DFT results

HgCdTe<sub>2</sub>(100) [zincblende (110)] covered by NaI(110), coincidence cell 4 was studied in r2SCAN+rVV10, where its work of separation per unit area equals 0.496 J m⁻², its shortest interfacial contact distance equals 2.99 Å and its dipole-induced potential shift at the interface equals -0.606 eV.

Within DFT-r2SCAN, Cr<sub>4</sub>H<sub>10</sub>Mn<sub>5</sub>Tc (space group P4/m) is found to have a shear modulus μ of 79 GPa and an elastic modulus of 191 GPa.